Task: estimate the r2SCAN+U result for Fe7Si2O12 (C2/c).
Answer: effective DOS N_v (T = 300 K) 8.5e+19 cm⁻³, ΔE to next VB (same spin) 0.01 eV and magnitude of the VBM offset between spin channels 0.96 eV

Task: estimate the r2SCAN+U result for Ca₂ZrVO₆ (P2₁/c).
Answer: effective DOS N_v (T = 300 K) 4.2e+20 cm⁻³, ΔE to next VB (same spin) 0.00 eV and magnitude of the VBM offset between spin channels 1.64 eV